Computed values

Al₅CoZr₃ [P3̄m1] / r2SCAN meta-GGA / maximum magnetic moment on an individual atom 1.39 μ_B / saturation magnetic polarisation J_s 0.00 T / magnitude of the spin polarisation P at the Fermi energy 0.00 % / energy of the lowest non-ferromagnetic order relative to the ferromagnetic state -7 meV per magnetic atom
CsVF3 [P63/mmc] / HSE06 hybrid DFT / maximum magnetic moment on an individual atom 2.22 μ_B / saturation magnetic polarisation J_s 0.00 T / energy of the lowest non-ferromagnetic order relative to the ferromagnetic state -116 meV per magnetic atom
Fe₃NaO₅ [F23] / r2SCAN+U / maximum magnetic moment on an individual atom 3.65 μ_B / saturation magnetic polarisation J_s 0.00 T / energy of the lowest non-ferromagnetic order relative to the ferromagnetic state -281 meV per magnetic atom
O₂SnV [C2/m] / r2SCAN+U (remark: the magnetic order is undecided) / maximum magnetic moment on an individual atom 1.54 μ_B / saturation magnetic polarisation J_s 0.00 T / magnitude of the spin polarisation P at the Fermi energy 0.00 % / energy of the lowest non-ferromagnetic order relative to the ferromagnetic state -2 meV per magnetic atom
Ba₅Mn₃O₁₅Os₂ [R3̄m] / r2SCAN+U / maximum magnetic moment on an individual atom 4.11 μ_B / saturation magnetic polarisation J_s 0.24 T / magnitude of the spin polarisation P at the Fermi energy 100 % / energy of the lowest non-ferromagnetic order relative to the ferromagnetic state -53 meV per magnetic atom
CuCoO(AsO4) [C2/m] / r2SCAN+U+rVV10 / maximum magnetic moment on an individual atom 2.90 μ_B / saturation magnetic polarisation J_s 0.00 T
Ni₂O₅Sc₂ [C2] / r2SCAN+U / maximum magnetic moment on an individual atom 1.69 μ_B / saturation magnetic polarisation J_s 0.00 T / energy of the lowest non-ferromagnetic order relative to the ferromagnetic state -48 meV per magnetic atom
GeO₆Tc₂ [C2/m] / HSE06 hybrid DFT / maximum magnetic moment on an individual atom 1.38 μ_B / saturation magnetic polarisation J_s 0.00 T / energy of the lowest non-ferromagnetic order relative to the ferromagnetic state -306 meV per magnetic atom
O₇Ta₂Tc [I4̄m2] / r2SCAN meta-GGA / maximum magnetic moment on an individual atom 1.56 μ_B / saturation magnetic polarisation J_s 0.00 T / energy of the lowest non-ferromagnetic order relative to the ferromagnetic state -103 meV per magnetic atom
Ac₃O₆Th [Ia3̄] / r2SCAN meta-GGA / maximum magnetic moment on an individual atom 0.02 μ_B
CsF₆FeMg [Imma] / r2SCAN+U / maximum magnetic moment on an individual atom 4.08 μ_B / saturation magnetic polarisation J_s 0.00 T / energy of the lowest non-ferromagnetic order relative to the ferromagnetic state -32 meV per magnetic atom
Al₅NiORh₃ [P4̄m2] / r2SCAN meta-GGA / maximum magnetic moment on an individual atom 0.08 μ_B / saturation magnetic polarisation J_s 0.00 T / magnitude of the spin polarisation P at the Fermi energy 13 % / energy of the lowest non-ferromagnetic order relative to the ferromagnetic state 6 meV per magnetic atom